Simulation summary

## (010) orthorhombic K3OCl surface [Pnma], K termination above O, from the bulk band edges
HSE06 results
surface electron affinity: 0.61 eV

## Al4GeO8 [C2/m], (71-1) surface, ending in Al4GeO8 over Al4GeO8, from the bulk band edges
HSE06 results
surface electron affinity: 3.43 eV

## (100) tetragonal RbLi2F3 surface [I4/mmm], film thickness 5.8 Å
WC results
surface electron affinity: 1.07 eV

## (010) orthorhombic CaBi2O4 surface [Fdd2], film thickness 8.9 Å
PBEsol results
surface electron affinity: 2.65 eV